1. K4WO5 (space group P-1): r2SCAN meta-GGA cohesive energy with spin-orbit coupling 4.64 eV/atom
2. trigonal RbNaPtH$_{6}$ (space group P312): r2SCAN meta-GGA cohesive energy with spin-orbit coupling 2.72 eV/atom
3. rhombohedral Na$_{2}$LiIrCl$_{6}$ (space group R3): r2SCAN meta-GGA cohesive energy with spin-orbit coupling 3.30 eV/atom
4. Na2Ca2OsO6 (space group C2/m): r2SCAN meta-GGA cohesive energy with spin-orbit coupling 4.95 eV/atom
5. monoclinic KCuOsCl$_{6}$ (space group C2): r²SCAN+rVV10 cohesive energy with spin-orbit coupling 3.37 eV/atom
6. orthorhombic OsOF$_{5}$ (space group Pnma): r²SCAN+rVV10 cohesive energy with spin-orbit coupling 4.00 eV/atom